{"formula": "Ca4FeNi2C5", "sg": "C2/m", "xc": "HSE06 hybrid DFT", "remark": "not the ground state", "magnetic moment per formula unit [μB]": 2.73}
{"formula": "Y5Si3C", "sg": "P63/mcm", "xc": "r2SCAN+rVV10", "magnetic moment per formula unit [μB]": 0.00}
{"formula": "Zr10Al6O", "sg": "P-31m", "xc": "r2SCAN meta-GGA", "magnetic moment per formula unit [μB]": 0.00}
{"formula": "ZnAl10O16", "sg": "R3m", "xc": "r2SCAN meta-GGA", "magnetic moment per formula unit [μB]": 0.00}
{"formula": "NaAuSe2", "sg": "C2/m", "xc": "HSE06 hybrid DFT", "magnetic moment per formula unit [μB]": 0.00}
{"formula": "ScCo2Pb", "sg": "Fm-3m", "xc": "DFT (PBEsol)", "remark": "another spin order may be lower", "magnetic moment per formula unit [μB]": 1.08}
{"formula": "TaNbNi6", "sg": "Pmm2", "xc": "r2SCAN meta-GGA", "magnetic moment per formula unit [μB]": 0.00}
{"formula": "Zr16Cd5Ga5N8", "sg": "R3m", "xc": "r2SCAN meta-GGA", "magnetic moment per formula unit [μB]": 0.00}
{"formula": "Ru7IrO16", "sg": "Immm", "xc": "r2SCAN meta-GGA", "magnetic moment per formula unit [μB]": 0.63}
{"formula": "NiAgBi2", "sg": "P-3m1", "xc": "r2SCAN meta-GGA", "magnetic moment per formula unit [μB]": 0.00}
{"formula": "Dy2CF2", "sg": "P4/nmm", "xc": "r2SCAN+rVV10", "remark": "4f moments left out", "magnetic moment per formula unit [μB]": 0.00}
{"formula": "WMnB", "sg": "C2/m", "xc": "r2SCAN meta-GGA", "magnetic moment per formula unit [μB]": 0.00}
{"formula": "MAX-phase V2GaC", "xc": "r2SCAN meta-GGA", "magnetic moment per formula unit [μB]": 0.00}
{"formula": "V3Cr3Pd2", "sg": "R32", "xc": "rev-vdW-DF2", "magnetic moment per formula unit [μB]": 0.00}
{"formula": "NaAgAl2S4", "sg": "I-4", "xc": "r2SCAN meta-GGA", "magnetic moment per formula unit [μB]": 0.00}
{"formula": "InAsSe3", "sg": "Cmc21", "xc": "rev-vdW-DF2", "magnetic moment per formula unit [μB]": 0.00}
{"formula": "GdHI", "sg": "R-3m", "xc": "r2SCAN+rVV10", "magnetic moment per formula unit [μB]": 0.00}
{"formula": "Zr3TiO8", "sg": "I-42m", "xc": "r2SCAN meta-GGA", "magnetic moment per formula unit [μB]": 0.00}
{"formula": "BaIrB", "sg": "P63/mmc", "xc": "r2SCAN meta-GGA", "magnetic moment per formula unit [μB]": 0.00}
{"formula": "K2MoBr6", "sg": "P4/mnc", "xc": "r2SCAN+U+rVV10", "magnetic moment per formula unit [μB]": 0.00}
{"formula": "CaHfN2", "sg": "I41/amd", "xc": "r2SCAN meta-GGA", "magnetic moment per formula unit [μB]": 0.00}
{"formula": "Fe2ZnGaAl4", "sg": "Pnnm", "xc": "r2SCAN meta-GGA", "remark": "the magnetic order is undecided", "magnetic moment per formula unit [μB]": 0.00}
{"formula": "Sr2La2NiTa2N7", "sg": "Immm", "xc": "DFT (PBEsol)", "magnetic moment per formula unit [μB]": 0.00}
{"formula": "Ba3Rh2O7", "sg": "I4/mmm", "xc": "r2SCAN meta-GGA", "remark": "the magnetic order is undecided", "magnetic moment per formula unit [μB]": 0.00}